formula, space group, functional, result
Sn2In2Ag, No. 139, optB88-vdW, unit cell volume (10 atoms) 264.0 Å³
FeSbAs, No. 31, HSE06, unit cell volume 102.4 Å³; number of formula units Z 2
Al4Ga3ZnBa2, No. 115, r2SCAN, unit cell volume (Z = 1) 225.1 Å³; volume per atom 22.51 Å³
B4As3N, P-43m, r2SCAN, unit cell volume 92.28 Å³; number of formula units Z 1
Fe2Sr2BaO6, No. 139, r²SCAN+U, unit cell volume (22 atoms) 320.1 Å³; volume per atom 14.55 Å³
Mo3W, No. 10, PET-MAD-S 1.6 (machine-learned potential), unit cell volume (4 atoms) 63.49 Å³
In6Y, No. 125, PET-MAD-S 1.6 (machine-learned potential), unit cell volume (Z = 2) 368.2 Å³
ZnAgCuPt, No. 99, HSE06, unit cell volume (Z = 1) 58.45 Å³; volume per atom 14.61 Å³
WHfO5, No. 107, PBEsol, unit cell volume 269.3 Å³; number of formula units Z 2
ZnTiHf, No. 129, r2SCAN, unit cell volume 106.7 Å³; number of atoms in the cell 6
AgCdAu6, No. 65, PET-MAD-S 1.6 (machine-learned potential), unit cell volume 288.2 Å³; number of atoms in the cell 16
K2N2F, No. 12, r2SCAN, unit cell volume 183.2 Å³; number of formula units Z 2